cubic zirconia(110) (distorted by relaxation) on cubic nickel monoaluminide (110) was studied in r²SCAN+rVV10 (remark: this method missed its lab check), where its static permittivity of the film's bulk crystal along the normal equals 37.8 and its electronic permittivity of the film's bulk crystal along the normal equals 5.33.

cubic zirconia(110) (distorted by relaxation) on cubic titanium nitride (100) was studied in r²SCAN+rVV10 (remark: this method missed its lab check), where its static permittivity of the film's bulk crystal along the normal equals 37.8 and its electronic permittivity of the film's bulk crystal along the normal equals 5.33.